First-principles data

| Crystal | Symmetry | Functional | Calculated E_g [eV] |
|---|---|---|---|
| YV2Al4 | I4/mmm | HSE | 0.0 |
| BaSrTiS4 | No. 11 | EV93 | 2.5 |
| ordered Cd0.8Mg0.2Se | No. 166 | optB86b-vdW | 0.0 |
| Sc3Al3N2O6 | C2/m | DSH | 5.1 |
| BaAgSb | No. 194 | r2SCAN+D3(BJ) | 0.2 |
| Ge4As2Te7 | No. 166 | HSE | 0.3 |
| CuV6O15 | No. 1 | HSE | 0.5 |
| Zr6MnFeCo9ZnSn6 | No. 1 | r²SCAN | 0.0 |